DFT results

Task: estimate the PBEsol+DMFT result for tetragonal V2Sr3O6 (I4/mmm).
Answer: largest lasting moment of a d shell in the paramagnet 1.777 μB, largest instantaneous moment of a d shell 2.108 μB and mass enhancement of the quasiparticles 5.714